Calculated properties

| Formula | Symmetry | Theory | Result |
|---|---|---|---|
| Rb3CaHg2Br9 | P-3m1 | r2SCAN+rVV10 | average atomic basin volume of rubidium from Bader analysis 32.8 Å3; average atomic basin volume of calcium from Bader analysis 13.1 Å3; average atomic basin volume of mercury from Bader analysis 20.1 Å3; average atomic basin volume of bromine from Bader analysis 40.3 Å3 |
| Pd$_{2}$Ca$_{2}$Si | Fdd2 | r2SCAN meta-GGA | average atomic basin volume of calcium from Bader analysis 14.5 Å3; average atomic basin volume of palladium from Bader analysis 26.5 Å3; average atomic basin volume of silicon from Bader analysis 23.1 Å3 |
| Au$_{4}$Pd$_{3}$Y$_{2}$ | C2/m | r2SCAN meta-GGA | average atomic basin volume of yttrium from Bader analysis 13.4 Å3; average atomic basin volume of palladium from Bader analysis 18.3 Å3; average atomic basin volume of gold from Bader analysis 20.9 Å3 |
| CdCuLi$_{2}$F$_{6}$ | C2/c | r2SCAN+U | average atomic basin volume of lithium from Bader analysis 3.0 Å3; average atomic basin volume of copper from Bader analysis 9.4 Å3; average atomic basin volume of cadmium from Bader analysis 14.2 Å3; average atomic basin volume of fluorine from Bader analysis 15.1 Å3 |
| RhHf | Immm | r2SCAN meta-GGA | average atomic basin volume of hafnium from Bader analysis 13.4 Å3; average atomic basin volume of rhodium from Bader analysis 21.7 Å3 |
| Ga$_{4}$Pd$_{3}$La$_{2}$Si | P$\bar{4}$m2 | r2SCAN meta-GGA | average atomic basin volume of lanthanum from Bader analysis 22.0 Å3; average atomic basin volume of palladium from Bader analysis 21.9 Å3; average atomic basin volume of gallium from Bader analysis 16.3 Å3; average atomic basin volume of silicon from Bader analysis 20.3 Å3 |
| PuBr$_{3}$·6H$_{2}$O | P2/c | r2SCAN+rVV10 | average atomic basin volume of plutonium from Bader analysis 18.4 Å3; average atomic basin volume of oxygen from Bader analysis 17.6 Å3; average atomic basin volume of hydrogen from Bader analysis 2.2 Å3; average atomic basin volume of bromine from Bader analysis 40.0 Å3 |
| CsCl-type CdEr | - | r2SCAN meta-GGA | average atomic basin volume of erbium from Bader analysis 18.8 Å3; average atomic basin volume of cadmium from Bader analysis 31.2 Å3 |
| CuPt$_{2}$Pd$_{2}$ | Immm | r2SCAN meta-GGA | average atomic basin volume of palladium from Bader analysis 14.2 Å3; average atomic basin volume of platinum from Bader analysis 16.7 Å3; average atomic basin volume of copper from Bader analysis 10.4 Å3 |
| Sc5ZrRu4 | P4/mmm | r2SCAN meta-GGA | average atomic basin volume of scandium from Bader analysis 10.8 Å3; average atomic basin volume of zirconium from Bader analysis 30.1 Å3; average atomic basin volume of ruthenium from Bader analysis 23.8 Å3 |
| RhZrSc | Cmcm | r2SCAN meta-GGA | average atomic basin volume of scandium from Bader analysis 11.3 Å3; average atomic basin volume of zirconium from Bader analysis 19.5 Å3; average atomic basin volume of rhodium from Bader analysis 26.2 Å3 |
| C$_{11}$H$_{14}$N$_{2}$O$_{5}$ | P$\bar{1}$ | r2SCAN+rVV10 | average atomic basin volume of carbon from Bader analysis 8.9 Å3; average atomic basin volume of hydrogen from Bader analysis 6.5 Å3; average atomic basin volume of oxygen from Bader analysis 15.4 Å3; average atomic basin volume of nitrogen from Bader analysis 10.8 Å3 |
| CoZr$_{3}$ | Pnma | r2SCAN meta-GGA | average atomic basin volume of zirconium from Bader analysis 19.7 Å3; average atomic basin volume of cobalt from Bader analysis 21.6 Å3 |
| VPt6Sn | P4/mmm | r2SCAN meta-GGA | average atomic basin volume of vanadium from Bader analysis 9.1 Å3; average atomic basin volume of platinum from Bader analysis 17.0 Å3; average atomic basin volume of tin from Bader analysis 13.7 Å3 |
| Li2AgIrF8 | Cmmm | r2SCAN meta-GGA | average atomic basin volume of lithium from Bader analysis 3.2 Å3; average atomic basin volume of silver from Bader analysis 15.8 Å3; average atomic basin volume of iridium from Bader analysis 11.8 Å3; average atomic basin volume of fluorine from Bader analysis 13.9 Å3 |
| Au2(SeO3)2(SeO4) | Cmc21 | r2SCAN+rVV10 | average atomic basin volume of gold from Bader analysis 16.8 Å3; average atomic basin volume of selenium from Bader analysis 13.0 Å3; average atomic basin volume of oxygen from Bader analysis 14.2 Å3 |
| AuAg$_{3}$Y$_{4}$ | P4/mmm | r2SCAN meta-GGA | average atomic basin volume of yttrium from Bader analysis 16.8 Å3; average atomic basin volume of silver from Bader analysis 30.1 Å3; average atomic basin volume of gold from Bader analysis 31.4 Å3 |
| Fe$_{2}$Ac$_{2}$Si$_{2}$C | C2/m | r2SCAN meta-GGA | average atomic basin volume of actinium from Bader analysis 25.2 Å3; average atomic basin volume of iron from Bader analysis 14.4 Å3; average atomic basin volume of silicon from Bader analysis 23.6 Å3; average atomic basin volume of carbon from Bader analysis 14.2 Å3 |
| C10H13N3O7 | P21 | r2SCAN+rVV10 | average atomic basin volume of carbon from Bader analysis 9.4 Å3; average atomic basin volume of hydrogen from Bader analysis 5.3 Å3; average atomic basin volume of oxygen from Bader analysis 16.4 Å3; average atomic basin volume of nitrogen from Bader analysis 8.4 Å3 |
| Zn$_{2}$Rh$_{3}$Ru | P4/mmm | r2SCAN meta-GGA | average atomic basin volume of ruthenium from Bader analysis 13.6 Å3; average atomic basin volume of rhodium from Bader analysis 15.2 Å3; average atomic basin volume of zinc from Bader analysis 10.6 Å3 |
| Mo$_{3}$NaSe$_{3}$ | P6$_{3}$/m | r2SCAN meta-GGA | average atomic basin volume of sodium from Bader analysis 10.6 Å3; average atomic basin volume of molybdenum from Bader analysis 14.6 Å3; average atomic basin volume of selenium from Bader analysis 31.7 Å3 |
| Al$_{3}$MgGe$_{3}$ | R$\bar{3}$ | r2SCAN meta-GGA | average atomic basin volume of magnesium from Bader analysis 6.8 Å3; average atomic basin volume of aluminum from Bader analysis 9.3 Å3; average atomic basin volume of germanium from Bader analysis 37.1 Å3 |
| Y3Cu4Ge2 | P-62m | r2SCAN meta-GGA | average atomic basin volume of yttrium from Bader analysis 15.4 Å3; average atomic basin volume of copper from Bader analysis 17.1 Å3; average atomic basin volume of germanium from Bader analysis 25.0 Å3 |
| Ni$_{3}$Sm$_{2}$Si$_{5}$ | Ibam | r2SCAN meta-GGA | average atomic basin volume of samarium from Bader analysis 16.9 Å3; average atomic basin volume of nickel from Bader analysis 14.2 Å3; average atomic basin volume of silicon from Bader analysis 15.3 Å3 |